When Ra2SrReO6 (space group R-3) is calculated with DFT-r2SCAN, the μ_Re is 0.44 Bohr magnetons.
When HfFe3B2 (space group P6/mmm) is calculated with DFT-r2SCAN, the μ_Hf is -0.26 Bohr magnetons, the μ_Fe is 1.66 Bohr magnetons and the μ_B is -0.12 Bohr magnetons.
When FeNiAl12 (space group Amm2) is calculated with DFT-r2SCAN, the μ_Fe is 0.14 Bohr magnetons.
We ran DFT-r2SCAN on Co5Pt2 (space group C2/m) and found that its μ_Pt is 0.37 Bohr magnetons.
We ran DFT-r2SCAN on PuSi (space group Pnma) and found that its μ_Pu is 5.08 Bohr magnetons and its μ_Si is -0.05 Bohr magnetons.
We ran r²SCAN+rVV10 on TlFeUSe3 (space group Cmcm) and found that its μ_Fe is 3.14 Bohr magnetons and its μ_U is -2.21 Bohr magnetons.
We ran DFT-r2SCAN on Fe2RhPt6 (space group C2/m) and found that its μ_Fe is 3.40 Bohr magnetons and its μ_Rh is 0.60 Bohr magnetons.
We ran DFT-r2SCAN on LaSc2Co (space group P4/mmm) and found that its μ_La is -0.10 Bohr magnetons, its μ_Sc is -0.20 Bohr magnetons and its μ_Co is 1.38 Bohr magnetons.
We ran DFT-r2SCAN on ScMgZrCu (space group P4mm) and found that its μ_Sc is 0.06 Bohr magnetons and its μ_Zr is 0.13 Bohr magnetons.
We ran DFT-r2SCAN on AcAmZr2O7 (space group Imma) and found that its μ_Am is 5.37 Bohr magnetons.
We ran DFT-r2SCAN on NiIr3 (space group I4/mmm) and found that its μ_Ni is 0.73 Bohr magnetons.
When VNi2Pt2 (space group C2/c) is calculated with DFT-r2SCAN, the μ_V is -0.26 Bohr magnetons and the μ_Ni is 0.13 Bohr magnetons.
When Ag3CrF7 (space group Cm) is calculated with r²SCAN+U, the μ_Cr is 2.34 Bohr magnetons.
When K3Cu2RhF9 (space group P-3m1) is calculated with DFT-r2SCAN, the μ_Cu is 0.49 Bohr magnetons and the μ_Rh is -0.16 Bohr magnetons.
We ran r²SCAN+rVV10 on C30H16CuN6O2 (space group P-1) and found that its μ_Cu is 0.64 Bohr magnetons and its μ_O is 0.08 Bohr magnetons.
We ran r²SCAN+U+rVV10 on CsTi(C2O4)2·5H2O (space group P21/m) and found that its μ_Ti is 0.72 Bohr magnetons.